Q: What does EAM (force field) give for Co9TiTa2 [No. 164] ((0001) biaxial strain, ε = -3%) (remark: without LO-TO splitting)?
A: The highest Γ-point phonon frequency is 388 cm-1.